## monoclinic SrSn(PO<sub>4</sub>)<sub>2</sub> in C2/m
r2SCAN results
volume of the unit cell (24 atoms): 319.7 Å³

## orthorhombic KNbO<sub>3</sub> in Amm2
PW91 results
unit cell volume (10 atoms): 136.5 Å³

## rhombohedral Er<sub>2</sub>Fe<sub>3</sub>Ga in R-3m
r2SCAN results
volume of the conventional unit cell (hexagonal axes): 299.2 Å³
number of formula units Z: 3

## orthorhombic CdZnSSe in Pmn2<sub>1</sub>
r2SCAN+D4 results
volume of the conventional unit cell: 189.7 Å³
number of formula units Z: 2
volume per atom: 23.71 Å³

## tetragonal IrIn<sub>2</sub> in P4/mmm
AM05 results
volume of the unit cell (Z = 1): 59.85 Å³

## monoclinic In<sub>2</sub>Se<sub>5</sub> in C2/m
r2SCAN+rVV10 results
volume of the unit cell (14 atoms): 381.4 Å³

## Zn2Hg2S3Se in Pmm2
Stillinger-Weber (force field) results
unit cell volume: 185.0 Å³
number of formula units Z: 1

## trigonal KIn<sub>2</sub>S<sub>3</sub> in P-3m1
r2SCAN+rVV10 results
unit cell volume: 138.2 Å³
number of formula units Z: 1

## Tl3TaSe4 in I-43m
revTPSS results
volume of the conventional unit cell (16 atoms): 492.2 Å³

## chalcopyrite CuGaTe2 in I-42d
PBEsol results
unit cell volume (Z = 4): 428.8 Å³

## tetragonal MgRuPdSb in P4/nmm
r2SCAN results
unit cell volume: 129.4 Å³
number of atoms in the cell: 8
volume per atom: 16.17 Å³

## orthorhombic Ir<sub>2</sub>PtCu<sub>2</sub>Al<sub>3</sub> in Cmm2
HSE12s results
unit cell volume (16 atoms): 216.5 Å³
volume per atom: 13.53 Å³

## cubic HfNH in F-43m
HSE06 results
unit-cell volume: 119.9 Å³
number of formula units Z: 4

## tetragonal Rb<sub>2</sub>MnCl<sub>2</sub>F<sub>4</sub> in I4/mmm
r2SCAN+U results
unit cell volume (18 atoms): 359.8 Å³
volume per atom: 19.99 Å³

## tetragonal CsNaMn<sub>2</sub>As<sub>2</sub> in P4/nmm
r2SCAN+rVV10 results
unit-cell volume: 296.2 Å³
number of formula units Z: 2

## hexagonal In<sub>7</sub>Sb in P-6m2
TPSS results
unit-cell volume: 213.0 Å³
number of formula units Z: 1

## cubic CdRh<sub>2</sub>O<sub>4</sub> in Fd-3m
PBEsol results
cell volume V: 671.4 Å³
number of atoms in the cell: 56

## trigonal CsK<sub>2</sub>Cl<sub>3</sub> in P-3m1
PET-MAD-S 1.6+D3(BJ) (machine-learned potential) results
unit cell volume: 202.4 Å³
number of formula units Z: 1

## tetragonal CdGeSe<sub>3</sub> in I-42d
r2SCAN+rVV10 results
volume of the unit cell (Z = 8): 1097 Å³

## monoclinic InGa<sub>2</sub>Al<sub>2</sub>Sb<sub>4</sub>As in Cm
SevenNet-l3i5 (machine-learned potential) results
cell volume: 597.1 Å³
number of formula units Z: 2

## ScGa2AlO6 in R3
PBEsol results
unit-cell volume (hexagonal axes, 30 atoms): 295.6 Å³

## hexagonal ZnP<sub>2</sub> in P6<sub>3</sub>/mmc
HSE06 results
volume of the conventional unit cell: 94.97 Å³
number of atoms in the cell: 6
volume per atom: 15.83 Å³

## hexagonal AuCu<sub>5</sub> in P-62m
r2SCAN+SOC results
unit cell volume: 75.17 Å³
number of formula units Z: 1

## monoclinic Li<sub>4</sub>SeO<sub>5</sub> in C2/c
HSE06 results
unit cell volume: 384.8 Å³
number of atoms in the cell: 40
volume per atom: 9.620 Å³